| compound | space group | method | in-plane electron effective mass m*$_{ab}$ [m₀] | effective mass of electrons along the crystallographic c axis [m₀] |
|---|---|---|---|---|
| radium lanthanum iron oxide (RaLaFeO$_4$) | I4mm, tetragonal | r²SCAN+U | 26 | 34 |